Formula  Symmetry  Method  E$_g$^dir (evGW₀) [eV]  observed
trigonal BiTeI  P3m1, No. 156  evGW0 from PBE  1.83  BiTeI (P-3m1): band gap 0.38 eV
cubic TiCs$_2$Br$_6$  Fm$\bar{3}$m, No. 225  evGW0 from PBE  4.51  -